Calculated properties

Calculations on Co2NiPt (I-4) with r2SCAN meta-GGA yield a unit-cell volume (32 atoms) of 384.3 Å³.
Calculations on V6OsGe (Pm-3) with MACE-MPA-0 (machine-learned potential) yield a unit-cell volume (8 atoms) of 106.9 Å³ and a volume per atom of 13.36 Å³.
With GGA-PBEsol, we obtain for Cu2SnBi (P-6m2) a unit-cell volume (Z = 1) of 78.65 Å³.
Calculations on Li2TlSbO4 (I-42m) with HSE06 hybrid DFT yield a unit-cell volume of 232.8 Å³, a number of atoms in the cell of 16 and a volume per atom of 14.55 Å³.
Calculations on Sc2Zr5O13 (R3) with r2SCAN meta-GGA yield a unit-cell volume (hexagonal axes, 120 atoms) of 1378 Å³ and a volume per atom of 11.48 Å³.
With GGA-PBE, we obtain for L21 Ni2MnGa a unit-cell volume of 196.0 Å³, a number of formula units Z of 4 and a volume per atom of 12.25 Å³.
With GGA-PBEsol, we obtain for AlIn3AsBi3 (Pmm2) a unit-cell volume of 268.3 Å³ and a number of atoms in the cell of 8.
Calculations on Pb4S3Se (R-3m) with PET-OMAD-S (machine-learned potential) yield a unit-cell volume (hexagonal axes) of 633.2 Å³ and a number of formula units Z of 3.
With r2SCAN meta-GGA, we obtain for TlIn3Te4 (I422) a unit-cell volume (16 atoms) of 539.5 Å³ and a volume per atom of 33.72 Å³.
With GGA-PBEsol, we obtain for yttrium orthotantalate (P-4m2) a unit-cell volume (6 atoms) of 67.47 Å³.
Calculations on gamma′-TiNi3 with PET-OMat-S (machine-learned potential) yield a unit-cell volume of 46.66 Å³ and a number of atoms in the cell of 4.
Calculations on BaPbTi2O6 (I4mm) with MACE-MPA-0 (machine-learned potential) (remark: doubtful: it relaxed to a cell whose proportions differ from the given one's by over 8%) yield a unit-cell volume of 276.9 Å³ and a number of formula units Z of 2.
With r2SCAN+rVV10, we obtain for C7H8N2S (P2_1/c) a unit-cell volume (Z = 4) of 676.8 Å³.
With r2SCAN meta-GGA, we obtain for NaCl-type strontium monoxide a unit-cell volume of 138.2 Å³ and a number of formula units Z of 4.
Calculations on Rb10O3Br4 (I4/mmm) with r2SCAN+rVV10 yield a unit-cell volume (34 atoms) of 1130 Å³.
Calculations on Cu2SiSe3 (Cc) with r2SCAN+rVV10 yield a unit-cell volume (Z = 4) of 489.6 Å³.
With DFT-LDA, we obtain for GeBi4Te7 (P-3m1) a unit-cell volume (Z = 1) of 382.7 Å³.
Calculations on MgGa3 (P4/mmm) with TM yield a unit-cell volume of 68.23 Å³ and a number of formula units Z of 1.
Calculations on CoIn2 (Fddd) with GGA-PBEsol yield a unit-cell volume (48 atoms) of 848.5 Å³.
Calculations on BiAs7S12 (Pm) with PET-OMAD-S+D3(BJ) (machine-learned potential) yield a unit-cell volume of 393.3 Å³, a number of atoms in the cell of 20 and a volume per atom of 19.66 Å³.
Calculations on DyPtSn (P-62m) with r2SCAN meta-GGA yield a unit-cell volume (9 atoms) of 193.4 Å³.
With r2SCAN meta-GGA, we obtain for cadmium hexacyanoosmate(II) (P-31m) a unit-cell volume (15 atoms) of 232.1 Å³.
Calculations on Ba2HfBiO6 (P-1) with GGA-PBEsol yield a unit-cell volume of 153.3 Å³ and a number of atoms in the cell of 10.
Calculations on Ba2CdTe3 (Pnma) with r2SCAN+rVV10 yield a unit-cell volume (24 atoms) of 897.1 Å³.
Calculations on LaScAl2N4 (R-3m) with GGA-PBEsol yield a unit-cell volume (hexagonal axes) of 267.4 Å³, a number of atoms in the cell of 24 and a volume per atom of 11.14 Å³.
Calculations on Ga5AlAsSb5 (Pmm2) with GGA-PBEsol yield a unit-cell volume (Z = 1) of 331.6 Å³.
With r2SCAN meta-GGA, we obtain for Ba2Sr3Ta4O15 (P3m1) a unit-cell volume (Z = 1) of 331.9 Å³.
Calculations on Sc4SnSe2S (Imma) with PET-MAD-S 1.6 (machine-learned potential) yield a unit-cell volume of 677.5 Å³ and a number of atoms in the cell of 32.
Calculations on KZn4As3 (P4/mmm) with PET-OMAD-S (machine-learned potential) yield a unit-cell volume (Z = 1) of 168.9 Å³.
Calculations on thortveitite-type indium pyrosilicate with HSE06 hybrid DFT yield a unit-cell volume (22 atoms) of 263.5 Å³.
Calculations on Ag4SiGeSe6 (Cm) with PBE0 yield a unit-cell volume (24 atoms) of 608.9 Å³ and a volume per atom of 25.37 Å³.
With GGA-PBEsol, we obtain for Rb3Bi3Te2SSe3 (Cm) a unit-cell volume of 789.4 Å³ and a number of atoms in the cell of 24.